Computed values

Ag8Ga6Sn [R-3] was studied in r2SCAN, where its maximum ρλ over the transport axes equals 13.1 ×10⁻¹⁶ Ω m². CaCrSiO$_{5}$ [No. 15] was studied in HSE06, where its calculated energy gap equals 1.55 eV. RbKS [No. 62] was studied in r2SCAN+rVV10, where its shear elastic modulus equals 10.3 GPa, its Young modulus equals 26.7 GPa, its lateral contraction ratio ν equals 0.29, its calculated density equals 2.74 g/cm3, its bulk modulus −V(∂P/∂V) equals 21.2 GPa and its universal anisotropy index A^U equals 0.22. RbAg$_{2}$OsBr$_{8}$ [No. 2] was studied in r2SCAN+rVV10, where its Ag 4d contribution to N(E$_{F}$) in states per eV per Ag atom equals 0.33, its Os 5d contribution to N(E$_{F}$) in states per eV per Os atom equals 0.93 and its Br 4p contribution to N(E$_{F}$) in states per eV per Br atom equals 0.29. Sr$_{2}$CdAsP [No. 36] was studied in r2SCAN+rVV10, where its avg. Bader vol. (Sr) equals 20.4 Å³, its avg. Bader vol. (Cd) equals 22.4 Å³, its avg. Bader vol. (As) equals 37.4 Å³ and its avg. Bader vol. (P) equals 37.6 Å³. Ba$_{3}$SbO$_{6}$ [No. 14] was studied in r2SCAN, where its Pugh's ratio B/G equals 3.17, its longitudinal acoustic velocity equals 4.68 km/s, its transverse sound velocity equals 2.20 km/s, its Debye velocity equals 2.48 km/s, its Debye temperature equals 284 K and its minimum lattice thermal conductivity equals 0.75 W m-1 K-1. Within r2SCAN, MgNi [No. 221] is found to have a γ (most stable face and termination) of 1.04 J m⁻² and a work function Φ for the most stable facet and termination of 3.34 eV. Within r2SCAN, Sr$_{2}$PdCuAl$_{4}$ [No. 38] is found to have a lightness in the CIE L*a*b* color space of 73, a CIELAB a* (+ red, − green) of 4, a CIE 1976 b* coordinate of -1 and a CIELAB chroma C* of 4. Ca3TeO6 [R-3] was studied in r2SCAN, where its in-plane (ab) electron effective mass equals 0.61 mₑ and its electron effective mass along the c axis equals 0.50 mₑ. Ca4Bi2O [I4/mmm] was studied in r2SCAN + spin-orbit coupling (remark: The undoped crystal's own electrons and holes change the coefficient by 10 μV/K or more up to 10¹⁸ per cm³ at 900 K, and the second set's often at heavier doping and lower temperature too. Those values hang on the gap, and on giving electrons and holes the same relaxation time. r2SCAN usually makes a gap too narrow. HSE06 gives these bands a gap of 0.87 eV), where its intrinsic σ/τ along the a axis at room temperature equals 4.1e-06 ×10¹⁸ per Ω m s, its intrinsic σ/τ along the a axis at 600 K equals 0.0068 ×10¹⁸ per Ω m s, its intrinsic σ/τ along the a axis at 900 K equals 0.10 ×10¹⁸ per Ω m s, its relaxation-time-normalized electrical conductivity of the undoped crystal parallel to the c axis at room temperature equals 1.4e-06 ×10¹⁸ per Ω m s, its relaxation-time-normalized electrical conductivity of the undoped crystal parallel to the c axis at 600 K equals 0.0027 ×10¹⁸ per Ω m s and its relaxation-time-normalized electrical conductivity of the undoped crystal parallel to the c axis at 900 K equals 0.042 ×10¹⁸ per Ω m s. Within r2SCAN, IrIn$_{2}$Ga [No. 141] is found to have an electron DOS mass m$_{de}$ of 0.93 mₑ, an effective density of states for electrons at room temperature of 2.3e+19 cm^-3, an energy distance from the lowest conduction band to the next of 0.71 eV, a hole eff. mass of 0.22 mₑ, a hole DOS mass m$_{dh}$ of 0.68 mₑ and a VB effective density of states at room temperature of 1.4e+19 cm^-3. Within r2SCAN+SOC, TaNbW$_{2}$Mo$_{8}$ [No. 2] is found to have an electronic density of states near the Fermi level (within about 0.4 eV) of 0.471 states/eV per atom. Ta6AgAu [P4/mmm] (1 + 1 superlattice) was studied in LDA, where its electronic density of states near the Fermi level (within about 0.4 eV) equals 0.838 states/eV per atom. LaMgFe$_{2}$Al$_{7}$ [No. 55] was studied in r2SCAN, where its normalized volume derivative of the magnetic moment, (V/M)(dM/dV) equals 2.26 and its bulk modulus −V(∂P/∂V) equals 86.5 GPa. KBaPuBr$_{6}$ [No. 102] was studied in r2SCAN+U, where its Pu–Br nearest-neighbor distance equals 2.89 Å, its Ba–Br nearest-neighbor distance equals 3.20 Å and its K–Br nearest-neighbor distance equals 3.23 Å. Within r2SCAN, Li$_{4}$CrSi$_{5}$N$_{10}$ [No. 8] is found to have a formation energy of -1.07 eV atom⁻¹. Within r2SCAN+rVV10, C$_{16}$H$_{13}$N$_{3}$S [No. 2] is found to have an energy above the hull (EAH) of 222 meV atom⁻¹, an E$_{coh}$ of 5.15 eV atom⁻¹ and a calculated density of 1.43 g/cm3. Within r2SCAN, LuAl$_{3}$O$_{6}$ [No. 137] is found to have a calculated density of 6.34 g/cm3, an energy relative to the most stable decomposition products of 79 meV atom⁻¹ and an E$_{coh}$ of 6.61 eV atom⁻¹. Cu5Sn [C2/m] was studied in N12, where its average volume per atom equals 13.3 Å^3/atom. Sc4SnN3 [P63/mmc] was studied in r2SCAN, where its maximum ρλ over the transport axes equals 95.4 ×10⁻¹⁶ Ω m². Sr$_{2}$Zn$_{2}$Bi$_{3}$ [No. 12] was studied in r2SCAN+rVV10, where its avg. Bader vol. (Sr) equals 20.8 Å³, its avg. Bader vol. (Zn) equals 19.8 Å³ and its avg. Bader vol. (Bi) equals 43.5 Å³. Within r2SCAN, TiV$_{2}$N [No. 129] (constrained to the ZrV$_{2}$N lattice) is found to have a mean nearest-neighbour (NN) spacing of 2.138 Å and a mean distance d$_{avg}$ of the 5 nearest atoms from the Ti site of 2.224 Å. Within r2SCAN+rVV10, Ni(001) on HfSi2(111) (C49 structure) (remark: this method failed its lab check) is found to have an interfacial work of separation of 4.62 J m⁻², a work of adhesion W$_{ad}$ (at most 2γ_metal) of 4.62 J m⁻² and a θ$_{c}$ of 54 °. Sc$_{2}$AlN$_{3}$ [No. 139] was studied in r2SCAN, where its minimum optical phonon frequency ω$_{min}$ at the Γ point (imaginary modes negative) equals -29.48 1/cm. Fe on In's site in In2AlN3 [Cmc21] (in equilibrium with the phases into which the crystal would decompose) was studied in r2SCAN with HSE06 band edges, where its formation energy (charge 0, Fermi level at VBM) equals 0.72 eV and its formation energy (charge -1, Fermi level at VBM) equals 3.63 eV. CoRh2Se2 [Ibam] was studied in r2SCAN, where its formation energy equals -0.20 eV atom⁻¹. double perovskite IrLa2O6Zn was studied in r2SCAN, where its average volume per atom equals 12.6 Å^3/atom. C$_{10}$H$_{4}$Br$_{2}$N$_{4}$S$_{4}$ [No. 14] (under 4 GPa pressure) was studied in r2SCAN+D3(BJ), where its harmonic mean of the directional hole effective masses equals 1.037 mₑ. Free carriers (electrons) in anti-Ruddlesden–Popper Ba$_{4}$As$_{2}$O was studied in r2SCAN + spin-orbit coupling (remark: The undoped crystal's own electrons and holes change the coefficient by 10 μV/K or more up to 10¹⁸ per cm³ at 900 K, and the second set's often at heavier doping and lower temperature too. Those values hang on the gap, and on giving electrons and holes the same relaxation time. r2SCAN usually makes a gap too narrow. HSE06 gives these bands a gap of 1.13 eV), where its maximum PF/τ at room temperature equals 2.6 ×10¹⁰ W/(m K² s) and its maximum PF/τ at 600 K equals 6.7 ×10¹⁰ W/(m K² s). VCo$_{2}$B$_{4}$ [No. 71] was studied in r2SCAN, where its avg. Bader vol. (V) equals 7.7 Å³, its avg. Bader vol. (Co) equals 9.0 Å³ and its avg. Bader vol. (B) equals 7.0 Å³. Within HSE06 + spin-orbit coupling, p-type transport in SrHfF$_{6}$ [No. 14] (remark: The holes are so heavy that they may hop rather than move in bands, which the calculation assumes) is found to have a maximum PF/τ at room temperature of 1.1 ×10¹⁰ W/(m K² s), a maximum PF/τ at 600 K of 1.8 ×10¹⁰ W/(m K² s) and a maximum PF/τ at 900 K of 2.1 ×10¹⁰ W/(m K² s). P-type transport in Sr$_{3}$Ca$_{3}$As$_{4}$P$_{2}$ [No. 189] was studied in HSE06 + spin-orbit coupling, where its maximum PF/τ at room temperature equals 4.0 ×10¹⁰ W/(m K² s), its maximum PF/τ at 600 K equals 13 ×10¹⁰ W/(m K² s) and its maximum PF/τ at 900 K equals 23 ×10¹⁰ W/(m K² s).